r2SCAN+DMFT at 600 K with a fixed double counting, paramagnetic run on TiRh3Bi12 (space group R-3), double counting: fixed, bands: r2scan, kelvin: 600 finished: band gap of the paramagnetic state from DMFT = 0.0 eV, DMFT mass renormalization = 1.09, Sommerfeld coefficient γ per formula unit from DMFT = 16.6 mJ/(mol K²), maximum persistent local magnetic moment along one axis in the paramagnetic state (DMFT) = 0.16 μ_B, max. local √⟨m_z²⟩ (DMFT) = 1.47 μ_B